{"compound": "HfTiRh6", "space_group": "P4/mmm", "method": "r²SCAN", "single-crystal elastic constant C11 [GPa]": 439, "single-crystal elastic constant C12 [GPa]": 109, "single-crystal elastic constant C13 [GPa]": 190, "single-crystal elastic constant C33 [GPa]": 360, "single-crystal elastic constant C44 [GPa]": 169, "single-crystal elastic constant C66 [GPa]": 89.2}
{"compound": "CaGaAl2", "space_group": "Pnma", "method": "r²SCAN", "single-crystal elastic constant C44 [GPa]": 25.5, "single-crystal elastic constant C55 [GPa]": 45.3, "single-crystal elastic constant C66 [GPa]": 43.2}
{"compound": "Sc6MgS8", "space_group": "Fm-3m, No. 225", "method": "r²SCAN", "single-crystal elastic constant C11 [GPa]": 216, "single-crystal elastic constant C12 [GPa]": 32.2, "single-crystal elastic constant C44 [GPa]": 48.8}
{"compound": "Sr2BaO3", "space_group": "Immm, No. 71", "method": "r²SCAN", "single-crystal elastic constant C11 [GPa]": 151, "single-crystal elastic constant C12 [GPa]": 47.8, "single-crystal elastic constant C13 [GPa]": 56.9, "single-crystal elastic constant C22 [GPa]": 160, "single-crystal elastic constant C23 [GPa]": 50.5, "single-crystal elastic constant C33 [GPa]": 152}